crystal & symmetry & functional & result \\
\hline
rhombohedral ZnHfO$_3$ & R3c & r2SCANh & unit-cell volume (hexagonal axes) 344.4 Å³; number of atoms in the cell 30; volume per atom 11.48 Å³ \\
orthorhombic Sn$_2$Pb$_2$CGe$_3$ & Pmm2 & MACE-MPA-0 (machine-learned potential) & cell volume 212.9 Å³; number of formula units Z 1 \\
alpha-LiH$_2$N & - & r2SCAN meta-GGA & unit-cell volume 250.3 Å³; number of formula units Z 8; volume per atom 7.822 Å³ \\
cubic TaRu$_2$ & Fd-3m & PET-MAD-S 1.6 (machine-learned potential) & volume of the unit cell (Z = 8) 366.9 Å³ \\
tetragonal AgBi$_2$SbTe$_4$ & I4/mmm & DFT (PBEsol) & unit-cell volume (Z = 2) 481.3 Å³ \\
BaCd2 & Imma & r2SCAN meta-GGA & volume of the unit cell 382.1 Å³; number of formula units Z 4 \\
tetragonal Hf$_2$Cu$_2$Ga & P4/mbm & DFT (PBEsol) & cell volume 161.2 Å³; number of formula units Z 2 \\
tetragonal Sr-122 & I4/mmm & DFT (PBE) & unit cell volume 189.5 Å³; number of formula units Z 2 \\
rhombohedral InHf$_4$S$_7$ & R-3m & r2SCAN meta-GGA & unit-cell volume (hexagonal axes) 811.4 Å³; number of atoms in the cell 36; volume per atom 22.54 Å³ \\
BaScCuTe2Se & Cmc21 & PET-OMat-S (machine-learned potential) & volume of the conventional unit cell 683.4 Å³; number of atoms in the cell 24 \\
cubic NbRu$_2$In & Fm-3m & DFT (PBEsol) & conventional cell volume 250.6 Å³; number of formula units Z 4; volume per atom 15.66 Å³ \\
trigonal TaMo$_2$SiC$_4$ & P3m1 & optB86b-vdW & unit-cell volume (8 atoms) 98.36 Å³ \\
NiGa2Se4 & P-42m & r2SCAN meta-GGA & unit-cell volume (7 atoms) 165.3 Å³; volume per atom 23.62 Å³ \\
trigonal SiSn & P-3m1 & GFN1-xTB (tight binding) & unit cell volume 219.6 Å³; number of formula units Z 4 \\
monoclinic Pb$_2$Sn$_2$S$_3$Se & Cm & DFT (PBEsol) & cell volume V 405.1 Å³; number of formula units Z 2 \\
orthorhombic InAl$_3$P$_2$As$_2$ & Amm2 & r2SCAN+SOC & unit-cell volume (16 atoms) 366.6 Å³ \\
tetragonal ScGa$_4$N$_5$ & I4/m & PET-MAD-S 1.6 (machine-learned potential) & unit cell volume 195.0 Å³; number of atoms in the cell 20 \\
BaPt2Sn2 & P4/nmm & r2SCAN meta-GGA & unit cell volume 242.8 Å³; number of formula units Z 2 \\
tetragonal TiW$_4$Ru$_5$ & P4/mmm & r2SCAN meta-GGA & unit cell volume (Z = 1) 147.3 Å³; volume per atom 14.73 Å³ \\
beta-tridymite silicon dioxide & - & rigid-ion Morse (force field) & cell volume V 204.1 Å³; number of formula units Z 4 \\
monoclinic Cd$_3$ZnO$_4$ & Cm & MACE-MPA-0 (machine-learned potential) & cell volume 251.4 Å³; number of atoms in the cell 16 \\
tetragonal CsNp$_2$O$_7$ & P4/nmm & r2SCAN meta-GGA & cell volume V 370.0 Å³; number of atoms in the cell 20; volume per atom 18.50 Å³ \\
trigonal BaRhTeO$_6$ & P312 & r2SCAN meta-GGA & volume of the conventional unit cell 137.9 Å³; number of atoms in the cell 9; volume per atom 15.33 Å³ \\
triclinic C$_6$H$_4$ClNO$_2$ & P1 & DFT-LDA & unit cell volume 138.4 Å³; number of formula units Z 1 \\